compound	space group	theory	formation energy [eV/atom]
BeHgS2	Pmn21	DFT (r2SCAN)	-0.64
InAlSn	Imm2, No. 44	DFT (r2SCAN)	0.22
ScTi₂Cu₆	R3̄m, No. 166	DFT (r2SCAN)	-0.10
Rb₃KMg₂H₈	P3̄m1, No. 164	DFT (r2SCAN)	-0.29